{"compound": "Hf2O", "space_group": "Pnnm, No. 58", "method": "r2SCAN", "unscreened plasma energy of the conduction electrons [eV]": 3.17, "minimum principal-axis bare plasma energy ħω_p,min [eV]": 2.45, "position of the lowest plasmon resonance [eV]": 15.00, "fraction of incident sunlight absorbed by an opaque specimen [%]": 52, "daylight transmittance of a 10 nm film [%]": 33, "width of the photon-energy range with hyperbolic dispersion [eV]": 0.00}
{"compound": "C3H4N9O3Rb", "space_group": "P-1, No. 2", "method": "r2SCAN+rVV10", "m*_DOS (electrons) [m_0]": 19, "300 K effective density of conduction-band states N_C [cm^-3]": 2e+21, "energy separation between the two lowest conduction bands [eV]": 0.00, "hole DOS mass m_dh [m_0]": 18, "300 K effective density of valence-band states N_V [cm^-3]": 1.9e+21, "energy separation between the two highest valence bands [eV]": 0.00}
{"compound": "Am2Pd3AuSi4", "space_group": "P-4m2, No. 115", "method": "r2SCAN", "average Bader charge of Am [e]": 1.37, "average Bader charge of Pd [e]": -0.69, "average Bader charge of Au [e]": -0.95, "average Bader charge of Si [e]": 0.08}
{"compound": "P63/mmc NbSe2(0001) on P63/mmc Be(0001)", "method": "r2SCAN+rVV10", "work per unit area to separate the interface into two free surfaces [J/m²]": 0.430, "shortest nearest-neighbor distance across the interface [angstrom]": 2.39, "Φ(NbSe2) − Φ(Be) [eV]": 0.330}
{"compound": "Tl5Hg2I4Br5", "space_group": "I4/mcm, No. 140", "method": "r2SCAN+rVV10", "average Bader volume of Tl [Å3]": 30.4, "average Bader volume of Hg [Å3]": 25.2, "average Bader volume of I [Å3]": 45.7, "average Bader volume of Br [Å3]": 33.2}
{"compound": "YScCu4", "space_group": "C2/m, No. 12", "method": "PET-OMat-S (machine-learned potential)", "incompressibility [GPa]": 88}
{"compound": "C13H10CrO5", "space_group": "P-1, No. 2", "method": "r2SCAN+rVV10", "d_NN(H–O) [angstrom]": 1.01, "d_NN(H–C) [angstrom]": 1.08, "d_NN(C–O) [angstrom]": 1.16, "nearest-neighbour C–C distance [angstrom]": 1.33, "d_NN(Cr–C) [angstrom]": 1.82}
{"compound": "AgGaGeS4", "space_group": "I-4, No. 82", "system": "Sb dopant on a Ge site", "method": "HSE06", "(+1/0) thermodynamic transition level above the valence band edge [eV]": 1.59, "(+1/0) thermodynamic transition level below the conduction band edge [eV]": 1.48, "(0/-1) thermodynamic transition level above the valence band edge [eV]": 1.73, "(0/-1) thermodynamic transition level below the conduction band edge [eV]": 1.34}